Crystal & Symmetry & Case & Functional & Remark & Result & lab value \\
\hline
CsCdAs & P4/nmm & - & DFT-PBEsol & - & stiffness matrix element C44 10.16 GPa; Hill-averaged Poisson ratio 0.228; speed of sound (longitudinal, polycrystalline) 2.644 km/s; speed of sound (shear waves, polycrystal) 1.570 km/s; θ_D from the mean sound velocity 165.4 K & - \\
AuCuPtTi & I-4m2, tetragonal & - & EAM (force field) & - & stiffness matrix element C44 64.75 GPa; Hill-averaged Poisson ratio 0.385; speed of sound (longitudinal, polycrystalline) 4.038 km/s; speed of sound (shear waves, polycrystal) 1.746 km/s; θ_D from the mean sound velocity 237.6 K & - \\
Bi2Ga2InP & P3m1, trigonal & - & PET-MAD-S 1.6 (machine-learned potential) & - & stiffness matrix element C44 22.20 GPa; Hill-averaged Poisson ratio 0.291; speed of sound (longitudinal, polycrystalline) 3.352 km/s; speed of sound (shear waves, polycrystal) 1.819 km/s; θ_D from the mean sound velocity 194.6 K & - \\
GaIn4P4Sb & R3m, rhombohedral & - & PET-MAD-S 1.6 (machine-learned potential) & - & stiffness matrix element C44 25.93 GPa; Hill-averaged Poisson ratio 0.295; H_V (empirical estimate) 4.356 GPa; speed of sound (longitudinal, polycrystalline) 4.502 km/s; speed of sound (shear waves, polycrystal) 2.426 km/s; θ_D from the mean sound velocity 271.3 K & - \\
RuW2AlN4 & P3m1 & - & PET-OMat-S (machine-learned potential) & - & stiffness matrix element C44 60.03 GPa; Hill-averaged Poisson ratio 0.385; speed of sound (longitudinal, polycrystalline) 5.550 km/s; speed of sound (shear waves, polycrystal) 2.399 km/s; θ_D from the mean sound velocity 357.0 K & - \\
AlAsIn4P4 & R3m, rhombohedral & - & PET-OMAD-S+D3(BJ) (machine-learned potential) & - & stiffness matrix element C44 26.37 GPa; Hill-averaged Poisson ratio 0.312; H_V (empirical estimate) 4.593 GPa; speed of sound (longitudinal, polycrystalline) 4.865 km/s; speed of sound (shear waves, polycrystal) 2.543 km/s; θ_D from the mean sound velocity 292.9 K & - \\
CuO6PtSb2 & R3, rhombohedral & - & MACE-MPA-0 (machine-learned potential) & - & stiffness matrix element C44 9.76 GPa; Hill-averaged Poisson ratio 0.349; speed of sound (longitudinal, polycrystalline) 2.797 km/s; speed of sound (shear waves, polycrystal) 1.345 km/s; θ_D from the mean sound velocity 186.0 K & - \\
Al4NiZn3 & P4/mmm & - & SevenNet-l3i5 (machine-learned potential) & - & stiffness matrix element C44 3.65 GPa; Hill-averaged Poisson ratio 0.439 & - \\
MnS & Fm-3m, cubic & - & DFT-r2SCAN & not the ground state & stiffness matrix element C44 46.13 GPa; largest single-site spin moment (m_max) 4.458 Bohr magnetons; Hill-averaged Poisson ratio 0.260; speed of sound (longitudinal, polycrystalline) 5.805 km/s; speed of sound (shear waves, polycrystal) 3.307 km/s; θ_D from the mean sound velocity 419.2 K & C44 52 GPa (NaCl structure), ordered moment 5 μB (α, for Mn, low temperature, neutron diffraction), Debye temperature 419 K (NaCl type, from elastic constants) \\
Cr2CoGaO6 & R3 & - & PET-OMat-S+D3(BJ) (machine-learned potential) & - & stiffness matrix element C44 119.5 GPa; Hill-averaged Poisson ratio 0.278 & - \\
SnPb2Se3 & P-3m1 & - & DFT-PBEsol & - & stiffness matrix element C44 49.09 GPa; Hill-averaged Poisson ratio 0.260; speed of sound (longitudinal, polycrystalline) 3.519 km/s; speed of sound (shear waves, polycrystal) 2.005 km/s; θ_D from the mean sound velocity 219.2 K & - \\
CoFeZn & I4mm, tetragonal & - & PET-OMat-S (machine-learned potential) & - & stiffness matrix element C44 105.7 GPa; Hill-averaged Poisson ratio 0.335 & - \\
AlAs6In5 & R3, rhombohedral & - & PET-OMAD-S (machine-learned potential) & - & stiffness matrix element C44 22.04 GPa; Hill-averaged Poisson ratio 0.300; H_V (empirical estimate) 3.853 GPa; speed of sound (longitudinal, polycrystalline) 4.092 km/s; speed of sound (shear waves, polycrystal) 2.188 km/s; θ_D from the mean sound velocity 241.7 K & - \\
AuNiPt2Sc4 & R-3m, rhombohedral & - & PET-OMat-S (machine-learned potential) & - & stiffness matrix element C44 35.38 GPa; Hill-averaged Poisson ratio 0.354; speed of sound (longitudinal, polycrystalline) 4.176 km/s; speed of sound (shear waves, polycrystal) 1.984 km/s; θ_D from the mean sound velocity 253.6 K & - \\
CoFe6Ni3Pt2 & P4mm, tetragonal & - & PET-OMat-S (machine-learned potential) & - & stiffness matrix element C44 117.2 GPa; Hill-averaged Poisson ratio 0.296; speed of sound (longitudinal, polycrystalline) 5.115 km/s; speed of sound (shear waves, polycrystal) 2.752 km/s; θ_D from the mean sound velocity 398.6 K & - \\
LaCuZn2 & R3m & - & MACE-MPA-0 (machine-learned potential) & - & stiffness matrix element C44 19.74 GPa; Hill-averaged Poisson ratio 0.334; speed of sound (longitudinal, polycrystalline) 3.629 km/s; speed of sound (shear waves, polycrystal) 1.811 km/s; θ_D from the mean sound velocity 220.5 K & - \\
W3Se4 & P63/m & on the lattice of Nb3Se4 & PET-OMat-S (machine-learned potential) & - & stiffness matrix element C44 30.59 GPa; Hill-averaged Poisson ratio 0.240; speed of sound (longitudinal, polycrystalline) 3.161 km/s; speed of sound (shear waves, polycrystal) 1.848 km/s; θ_D from the mean sound velocity 216.6 K & - \\
Cd6PbS3Se4 & R3m, rhombohedral & - & PET-OMAD-S (machine-learned potential) & - & stiffness matrix element C44 34.87 GPa; Hill-averaged Poisson ratio 0.314; speed of sound (longitudinal, polycrystalline) 3.934 km/s; speed of sound (shear waves, polycrystal) 2.048 km/s; θ_D from the mean sound velocity 243.6 K & - \\
Cl6CsMgSb & P312, trigonal & - & PET-OMat-S (machine-learned potential) & - & stiffness matrix element C44 5.29 GPa; Hill-averaged Poisson ratio 0.329; speed of sound (longitudinal, polycrystalline) 2.865 km/s; speed of sound (shear waves, polycrystal) 1.446 km/s; θ_D from the mean sound velocity 147.4 K & - \\
Bi2MgTe4 & R-3m, rhombohedral & - & SevenNet-l3i5+D3(BJ) (machine-learned potential) & - & stiffness matrix element C44 25.61 GPa; Hill-averaged Poisson ratio 0.286 & - \\
GeMn2Rh & P4/mmm, tetragonal & - & PET-OMat-S (machine-learned potential) & - & stiffness matrix element C44 87.48 GPa; Hill-averaged Poisson ratio 0.282; speed of sound (longitudinal, polycrystalline) 4.692 km/s; speed of sound (shear waves, polycrystal) 2.587 km/s; θ_D from the mean sound velocity 362.8 K & - \\
EuRhSi & P4/nmm, tetragonal & - & SevenNet-0 (machine-learned potential) & - & stiffness matrix element C44 25.98 GPa; Hill-averaged Poisson ratio 0.325; speed of sound (longitudinal, polycrystalline) 3.812 km/s; speed of sound (shear waves, polycrystal) 1.941 km/s; θ_D from the mean sound velocity 234.7 K & - \\
Au5Ca4In & P4/mmm, tetragonal & - & PET-MAD-S 1.6 (machine-learned potential) & - & stiffness matrix element C44 21.73 GPa; Hill-averaged Poisson ratio 0.332; speed of sound (longitudinal, polycrystalline) 3.001 km/s; speed of sound (shear waves, polycrystal) 1.504 km/s; θ_D from the mean sound velocity 176.8 K & - \\
AgHg2InSe4 & I-42m, tetragonal & - & DFT-PBEsol & - & stiffness matrix element C44 21.27 GPa; Hill-averaged Poisson ratio 0.375; speed of sound (longitudinal, polycrystalline) 3.218 km/s; speed of sound (shear waves, polycrystal) 1.439 km/s; θ_D from the mean sound velocity 159.0 K & - \\
Au2CuSn4 & R-3m, rhombohedral & - & PET-OMAD-S (machine-learned potential) & - & stiffness matrix element C44 19.25 GPa; Hill-averaged Poisson ratio 0.384; speed of sound (longitudinal, polycrystalline) 3.203 km/s; speed of sound (shear waves, polycrystal) 1.391 km/s; θ_D from the mean sound velocity 166.4 K & - \\
ZrIrP & P-62m & - & PET-MAD-S 1.6 (machine-learned potential) & - & stiffness matrix element C44 78.63 GPa; Hill-averaged Poisson ratio 0.311; speed of sound (longitudinal, polycrystalline) 5.229 km/s; speed of sound (shear waves, polycrystal) 2.738 km/s; θ_D from the mean sound velocity 365.8 K & - \\
Ag8Pt & I4/mmm, tetragonal & - & EAM (force field) & - & stiffness matrix element C44 54.23 GPa; Hill-averaged Poisson ratio 0.350; speed of sound (longitudinal, polycrystalline) 3.569 km/s; speed of sound (shear waves, polycrystal) 1.715 km/s; θ_D from the mean sound velocity 225.3 K & - \\
Hf3PtS4Te4 & R3m & - & MACE-MPA-0 (machine-learned potential) & - & stiffness matrix element C44 14.18 GPa; Hill-averaged Poisson ratio 0.309; speed of sound (longitudinal, polycrystalline) 2.666 km/s; speed of sound (shear waves, polycrystal) 1.402 km/s; θ_D from the mean sound velocity 155.8 K & - \\